DFT results

CdZn<sub>3</sub>Se<sub>3</sub>Te in R3m, #160 by mBEEF => effective mass of electrons 0.12 m₀
K3MgZn2P3O12 in C2 by r²SCAN => effective mass of electrons 0.53 m₀
C<sub>15</sub>H<sub>12</sub>N<sub>6</sub>O<sub>3</sub>Zn in P-1, #2 by r2SCAN+rVV10 => effective mass of electrons 11.00 m₀
RbBr in R3m, on the lattice of RbCl by HISS => effective mass of electrons 0.37 m₀